DFT results

r²SCAN predicts that Ho3Pd3Ga8 [Immm] (remark: 4f moments left out) has a net magnetic moment of 0.00 μB/formula unit.
r²SCAN predicts that PdMn2 [C2/m, No. 12] (remark: the magnetic order is undecided) has a net magnetisation per formula unit of 0.22 Bohr magnetons.
HSE gives NbCu2TlS4 [Ama2, No. 40] a total magnetic moment of 0.00 μB per formula unit.
r2SCAN+rVV10 gives MgGe2B12 [Pnma] a magnetic moment of 0.00 μB per formula unit.